Ga2O9Pd6 (space group F222, orthorhombic) | DFT-r2SCAN | unit cell volume (Z = 4): 854.1 Å³
rock-salt SSn | PET-OMAD-S (machine-learned potential) | conventional cell volume: 189.0 Å³ | number of atoms in the cell: 8
LiInSi (space group F-43m) | r2SCAN+rVV10 | cell volume V: 239.6 Å³ | number of formula units Z: 4 | volume per atom: 19.97 Å³
IrPt (space group R-3m, rhombohedral) | DFT (LDA) | unit cell volume (hexagonal axes, Z = 3): 86.42 Å³
In3GaTe4I4 (space group P1) | optPBE-vdW | volume of the unit cell: 487.9 Å³ | number of formula units Z: 1
MoOsTa2 (space group Fm-3m, cubic) | MACE-MPA-0 (machine-learned potential) | volume of the conventional unit cell (Z = 4): 262.6 Å³
C2GeTa2Zr5 (space group I4/mmm, tetragonal) | PET-MAD-S 1.6 (machine-learned potential) | unit-cell volume: 354.5 Å³ | number of atoms in the cell: 20
AsIn3Se3 (space group R3m, rhombohedral) | DFT-r2SCAN | unit cell volume (hexagonal axes, Z = 3): 612.6 Å³ | volume per atom: 29.17 Å³
Cr3B4 (space group Immm) | B3LYP | cell volume V: 121.2 Å³ | number of atoms in the cell: 14
Fr2ZnF6 (space group Fm-3m) | DFT-r2SCAN | volume of the unit cell: 770.4 Å³ | number of formula units Z: 4
rock-salt OSr (space group Fm-3m, cubic) | vdW-DF2 | volume of the unit cell (Z = 4): 146.9 Å³
Pr2Ru2I (space group P63/mmc) | DFT-r2SCAN | conventional cell volume (10 atoms): 285.0 Å³
Cu | DFT-PBE | volume of the unit cell (4 atoms): 47.61 Å³
Na2P2Th (space group P-3m1, trigonal) | DFT-PBEsol | unit cell volume: 120.1 Å³ | number of formula units Z: 1 | volume per atom: 24.02 Å³
Li5Mn3O10Si2 (space group P1, triclinic) | PBE+U | conventional cell volume: 181.6 Å³ | number of atoms in the cell: 20 | volume per atom: 9.080 Å³
C2N2RuS2 (space group C2/m, monoclinic) | r2SCAN+rVV10 | unit cell volume: 212.8 Å³ | number of formula units Z: 2 | volume per atom: 15.20 Å³
Al3MnRh2 (space group P4/mmm, tetragonal) | DFT-r2SCAN (remark: doubtful) | unit-cell volume (Z = 1): 80.19 Å³
CrPSe3 (space group Pnma) | r2SCAN+rVV10 | unit cell volume (Z = 4): 431.4 Å³
Ag2As2CdCs2 (space group C2/m, monoclinic) | r2SCAN+rVV10 | unit-cell volume: 537.3 Å³ | number of atoms in the cell: 14
Mo2Te6Ti (space group C2/m, monoclinic) | rVV10 | unit-cell volume (18 atoms): 487.0 Å³
Al5AsGaP5 (space group Pmm2, orthorhombic) | PET-OMAD-S (machine-learned potential) | unit cell volume: 249.4 Å³ | number of formula units Z: 1
Sc6Ag5Au (space group Cmmm) | DFT-r2SCAN | volume of the conventional unit cell (24 atoms): 475.2 Å³
C2H3AuClN (space group P21/m, monoclinic) | HSE06+D3(BJ) | conventional cell volume: 227.5 Å³ | number of formula units Z: 2
GaMg8Se12Zn3 (space group P1, triclinic) | HSEsol | unit cell volume (Z = 2): 1197 Å³ | volume per atom: 24.94 Å³
BaCaSn (space group P-62m, hexagonal) | DFT-r2SCAN | unit cell volume: 344.3 Å³ | number of formula units Z: 3 | volume per atom: 38.26 Å³
Zr4CoAg (space group P4/mmm) | r2SCAN+rVV10 | cell volume V: 118.5 Å³ | number of formula units Z: 1
Al4Co3Cu (space group P4/mmm, tetragonal) | SevenNet-0 (machine-learned potential) | unit-cell volume: 97.19 Å³ | number of atoms in the cell: 8
BaBr8CdSr2 (space group P2/m, monoclinic) | r2SCAN+rVV10 | unit cell volume: 431.4 Å³ | number of atoms in the cell: 12
Al3Au5PdZr3 (space group Imm2, orthorhombic) | EAM (force field) | unit cell volume: 459.5 Å³ | number of formula units Z: 2
AlGeTc (space group Fdd2, orthorhombic) | DFT-r2SCAN | unit cell volume (Z = 8): 338.9 Å³
MoO6SbSc (space group Pna21, orthorhombic) | r2SCAN+rVV10 | unit cell volume: 457.6 Å³ | number of formula units Z: 4
InLaMnTe3 (space group Cmcm, orthorhombic) | r2SCAN+rVV10 | unit cell volume: 816.2 Å³ | number of atoms in the cell: 24 | volume per atom: 34.01 Å³